DFT results

We ran r2SCAN meta-GGA on YCuZn2 in Cmcm and found that its plasma frequency is 4.44 eV, its rms Fermi velocity is 5.20 ×10⁵ m/s, its resistivity times mean free path is 13.9 ×10⁻¹⁶ Ω m², its lowest plasma frequency is 3.87 eV, its highest plasma frequency is 5.02 eV and its resistivity times mean free path along best axis is 11.2 ×10⁻¹⁶ Ω m².